CrP2Se6 (space group R3) by r²SCAN+rVV10 => unit-cell volume (hexagonal axes) 655.1 Å³, number of formula units Z 3
Sc2ZnC2 (space group I4/mmm) by DFT-HSE06 => cell volume 138.7 Å³, number of atoms in the cell 10, volume per atom 13.87 Å³
Gd2MnAlO6 (space group R-3) by DFT-PBE => volume of the unit cell (hexagonal axes, Z = 3) 334.3 Å³
Ti2AlRuN4 (space group P-6m2) by DFT-r2SCAN => unit cell volume 76.59 Å³, number of formula units Z 1, volume per atom 9.574 Å³
ZrTi3N4 (space group Cmmm) by PET-OMat-S (machine-learned potential) => unit cell volume (16 atoms) 164.6 Å³
TiO2-B by DFT-PBE => cell volume 292.8 Å³, number of atoms in the cell 24
K2NiPdCl6 (space group Fm-3m) by r²SCAN+U+rVV10 => unit cell volume (40 atoms) 918.8 Å³
PtFeBO4 (space group Pnma) by PBE+U => conventional cell volume 376.6 Å³, number of atoms in the cell 28
chalcopyrite AgGaSe2 (space group I-42d) by DFT-r2SCAN => unit cell volume 398.0 Å³, number of atoms in the cell 16, volume per atom 24.87 Å³
Ba4Sn3PbS8 (space group P1) by DFT (LDA) => cell volume 440.6 Å³, number of atoms in the cell 16
bcc In by revTPSS => unit cell volume (2 atoms) 50.90 Å³
NiAs-type MgSe (space group P63/mmc) by PET-OMAD-S (machine-learned potential) => unit cell volume 81.26 Å³, number of atoms in the cell 4
Hf3Ru3BiAs2 (space group P3) by MACE-MPA-0 (machine-learned potential) => volume of the unit cell 158.3 Å³, number of atoms in the cell 9, volume per atom 17.59 Å³
ZrGeTe4 (space group Cmc21) by DFT-PBEsol => unit cell volume 682.9 Å³, number of formula units Z 4
BaAg2SnTe3Se (space group P1) by r²SCAN+rVV10 => unit cell volume 256.7 Å³, number of formula units Z 1
FeRh2In (space group P4/mmm) by N12 => unit cell volume 58.85 Å³, number of formula units Z 1, volume per atom 14.71 Å³
BeIn2GeN4 (space group Pmn21) by r²SCAN+rVV10 => unit cell volume (Z = 2) 192.8 Å³
TiBi2AlO6 (space group R3) by DFT-HSE06 => unit cell volume (hexagonal axes) 355.0 Å³, number of atoms in the cell 30, volume per atom 11.83 Å³
ScAgGa (space group P-62m) by DFT-PBEsol => conventional cell volume (9 atoms) 160.6 Å³
NaScIn2Cl6 (space group Fm-3m) by r²SCAN+rVV10 => unit cell volume (40 atoms) 1060 Å³, volume per atom 26.50 Å³
In2O (space group Pn-3m) by AM05 => unit cell volume (Z = 2) 132.7 Å³
CrPt2Ni (space group I-4m2) by DFT-r2SCAN (remark: doubtful) => cell volume 109.9 Å³, number of atoms in the cell 8, volume per atom 13.74 Å³
SnBi (space group Fm-3m) by r²SCAN+rVV10 => cell volume V (8 atoms) 247.0 Å³, volume per atom 30.88 Å³
ZrTiNb4Mo6 (space group C2/m) by PET-OMat-S (machine-learned potential) => conventional cell volume (24 atoms) 408.5 Å³